First-principles data

Within r2SCAN, Ba$_2$Ca$_2$Fe$_4$O$_9$ [#139] is found to have a conventional cell volume of 450.2 Å³ and a number of formula units Z of 2.
NaPd$_2$In [#225] was studied in r2SCAN, where its volume of the unit cell (16 atoms) equals 274.1 Å³.
α-quartz GeO2 [P3221] was studied in rigid-ion Morse (force field), where its cell volume V equals 149.6 Å³ and its number of formula units Z equals 3.
C$_8$H$_8$I$_2$ [#14] was studied in r2SCAN+rVV10, where its conventional cell volume (Z = 2) equals 453.2 Å³.
Within r2SCAN+rVV10, ScSbTe [Pnma] is found to have a volume of the unit cell (Z = 4) of 302.4 Å³.
Within SevenNet-l3i5 (machine-learned potential), trigonal lithium niobate is found to have a conventional cell volume (hexagonal axes) of 333.6 Å³, a number of atoms in the cell of 30 and a volume per atom of 11.12 Å³.
Within rev-vdW-DF2, Pb2In2S3Po2 [P-3m1] is found to have a conventional cell volume of 255.0 Å³ and a number of formula units Z of 1.
Within PET-MAD-S 1.6 (machine-learned potential), zinc-blende indium antimonide [#216] is found to have a unit-cell volume of 279.8 Å³, a number of formula units Z of 4 and a volume per atom of 34.97 Å³.
Cd$_4$Bi$_3$SbO$_{14}$ [#12] was studied in r2SCAN, where its volume of the conventional unit cell equals 596.2 Å³ and its number of atoms in the cell equals 44.
In$_2$Tl$_2$Al$_3$Bi$_7$ [#160] was studied in SevenNet-0 (machine-learned potential), where its unit-cell volume (hexagonal axes) equals 1595 Å³ and its number of formula units Z equals 3.
Within PBEsol, RhCoAl$_2$ [#225] is found to have a unit cell volume (16 atoms) of 197.9 Å³.
Ge2SbAlTe5 [P3m1] was studied in rev-vdW-DF2, where its volume of the unit cell (9 atoms) equals 256.0 Å³ and its volume per atom equals 28.45 Å³.